First-principles data

crystal	symmetry	method	calculated VBM–CBM gap [eV]
Li2BeGeSe4	No. 82	DFT (r2SCAN)	2.30